[AM05] orthorhombic Hf2ZrCo3Ni3Ga3 in Imm2, orthorhombic (remark: doubtful: it includes the strain energy of another functional's geometry): energy of mixing from HfCoNiGa and ZrCoNiGa in the F-43m structure = 0.242 meV/atom